DFT results

At the DFT (r2SCAN) level, Ca2MgAu3Ga4 [P-4m2] shows a mean Bader basin volume (Ca) of 14.4 Å³, a mean Bader basin volume (Mg) of 6.8 Å³, a mean Bader basin volume (Au) of 29.1 Å³ and a mean Bader basin volume (Ga) of 20.2 Å³.

According to r2SCAN+U+rVV10, CsCo2InCl8 [R-3] has a mean Bader basin volume (Cs) of 36.8 Å³, a mean Bader basin volume (Co) of 12.9 Å³, a mean Bader basin volume (In) of 13.6 Å³ and a mean Bader basin volume (Cl) of 29.7 Å³.

According to DFT (r2SCAN), Ca₂Ni₃Sn₅ [Cmc2₁] has a mean Bader basin volume (Ca) of 13.4 Å³, a mean Bader basin volume (Ni) of 17.3 Å³ and a mean Bader basin volume (Sn) of 24.8 Å³.

At the DFT (r2SCAN) level, ScZnSb₂ [Cm] shows a mean Bader basin volume (Sc) of 12.0 Å³, a mean Bader basin volume (Zn) of 16.8 Å³ and a mean Bader basin volume (Sb) of 30.7 Å³.

At the DFT (r2SCAN) level, LaNiIrSnP [P4/nmm] shows a mean Bader basin volume (La) of 20.6 Å³, a mean Bader basin volume (Ni) of 13.0 Å³, a mean Bader basin volume (Ir) of 22.3 Å³, a mean Bader basin volume (Sn) of 19.6 Å³ and a mean Bader basin volume (P) of 17.8 Å³.

At the DFT (r2SCAN) level, Ni₂As₃ [R-3c] shows a mean Bader basin volume (Ni) of 11.3 Å³ and a mean Bader basin volume (As) of 18.6 Å³.

According to DFT (r2SCAN), α′-AlH₃ has a mean Bader basin volume (Al) of 4.6 Å³ and a mean Bader basin volume (H) of 10.5 Å³.

At the DFT (r2SCAN) level, SrMgAuGa₂ [Imm2] shows a mean Bader basin volume (Sr) of 19.5 Å³, a mean Bader basin volume (Mg) of 7.1 Å³, a mean Bader basin volume (Au) of 33.4 Å³ and a mean Bader basin volume (Ga) of 25.2 Å³.